Calculated properties

With HSE06, as a correction to r2SCAN, we obtain for a (001) slab of double perovskite Sr2YTaO6 (remark: from the mean of two faces 1.4 eV apart; about 1.6 eV more on a face of like energy) a surface HSE06 electron affinity of 0.42 eV and a surface HSE06 ionization potential of 5.92 eV.